[DFT (r2SCAN)] HfZrO4 (Pc): cell volume (12 atoms) = 134.3 Å³, volume per atom = 11.19 Å³
[rev-vdW-DF2] calcium bismuth chloride CaBi2Cl2 (R-3m, No. 166): cell volume (hexagonal axes) = 501.9 Å³, number of atoms in the cell = 15
[DFT (PBE)] TiPdSi2 (Pmn21): cell volume (Z = 2) = 117.2 Å³
[DFT (r2SCAN)] L12 LaSn3 (Pm-3m, No. 221): cell volume = 110.6 Å³, number of atoms in the cell = 4